## Ga2Pt2ScAl (space group No. 164)
r2SCAN-L results
volume of the conventional unit cell (Z = 1): 97.28 Å³

## BeZnGe2As4 (space group I-4)
r2SCAN meta-GGA results
volume of the conventional unit cell (16 atoms): 338.0 Å³